Computed values

| compound | symmetry | functional | result |
|---|---|---|---|
| Sc<sub>2</sub>O<sub>2</sub>ICl | Pmm2 | r²SCAN+D4 | exfoliation energy (E<sub>exf</sub>) 11.2 meV/Å^2 |
| rhombohedral WS<sub>2</sub> | - | r²SCAN+D4 | exfoliation energy (E<sub>exf</sub>) 20.1 meV/Å^2; single-layer E<sub>vac</sub> − E<sub>VBM</sub> (E<sub>vac</sub> − E<sub>F</sub> for a metal) 5.93 eV; net magnetic moment per unit area of a freestanding monolayer 0 μB per nm²; computed ΔE (lowest direct gap − fundamental gap, free-standing 1L) 0.00 eV; computed band gap increase from bulk to freestanding monolayer 0.75 eV |
| YAlBr<sub>6</sub> | R3 | r²SCAN+rVV10 | exfoliation energy (E<sub>exf</sub>) 11.2 meV/Å^2 |
| LaOI | P4/nmm | r²SCAN+D4 | exfoliation energy (E<sub>exf</sub>) 12.1 meV/Å^2; single-layer E<sub>vac</sub> − E<sub>VBM</sub> (E<sub>vac</sub> − E<sub>F</sub> for a metal) 6.89 eV; net magnetic moment per unit area of a freestanding monolayer 0 μB per nm²; computed ΔE (lowest direct gap − fundamental gap, free-standing 1L) 0.00 eV; computed band gap increase from bulk to freestanding monolayer 0.15 eV |
| Tl<sub>3</sub>CdSbO<sub>5</sub> | C2/m | r²SCAN+rVV10 | exfoliation energy (E<sub>exf</sub>) 17.2 meV/Å^2 |
| HfTaTe4 | P2/m | r²SCAN+rVV10 | exfoliation energy (E<sub>exf</sub>) 22.2 meV/Å^2 |
| ZrTeSe | P3m1 | r²SCAN+D4 | exfoliation energy (E<sub>exf</sub>) 14.5 meV/Å^2 |
| 1T-Lu<sub>2</sub>CCl<sub>2</sub> | - | r²SCAN+rVV10 | exfoliation energy (E<sub>exf</sub>) 14.8 meV/Å^2 |
| GdSAt | Pmmn | r²SCAN+rVV10 | exfoliation energy (E<sub>exf</sub>) 12.8 meV/Å^2 |
| YBiSnTe<sub>4</sub> | P2<sub>1</sub>/m | r²SCAN+rVV10 | exfoliation energy (E<sub>exf</sub>) 26.1 meV/Å^2; exfoliation energy excluding the vdW contribution 11.7 meV/Å^2 |
| MoO<sub>3</sub> | C222<sub>1</sub> | r²SCAN+D4 | exfoliation energy (E<sub>exf</sub>) 28.9 meV/Å^2 |
| NbOBrF<sub>2</sub> | Pc | r²SCAN+rVV10 | exfoliation energy (E<sub>exf</sub>) 11.2 meV/Å^2; electron affinity χ of an isolated single layer 6.46 eV |
| BeSnF<sub>4</sub> | P4/n | r²SCAN+rVV10 | exfoliation energy (E<sub>exf</sub>) 26.0 meV/Å^2 |
| Fe<sub>3</sub>Si<sub>4</sub>O<sub>10</sub>Cl<sub>2</sub> | P-1 | r²SCAN+U+rVV10 | exfoliation energy (E<sub>exf</sub>) 17.0 meV/Å^2; exfoliation energy excluding the vdW contribution 2.9 meV/Å^2 |
| Ge<sub>2</sub>As<sub>2</sub>Te<sub>5</sub> | P-3m1 | r²SCAN+D4 | exfoliation energy (E<sub>exf</sub>) 16.6 meV/Å^2 |
| Sr<sub>3</sub>Fe<sub>2</sub>O<sub>5</sub>Br<sub>2</sub> | I4/mmm | r²SCAN+rVV10 | exfoliation energy (E<sub>exf</sub>) 19.6 meV/Å^2; exfoliation energy excluding the vdW contribution 4.6 meV/Å^2 |